| Crystal | Space group | Theory | Unit cell volume (Z = 4) [Å³] |
|---|---|---|---|
| RhZnCu$_4$ | F$\bar{4}$3m, no. 216 | DFT (PBEsol) | 294.0 |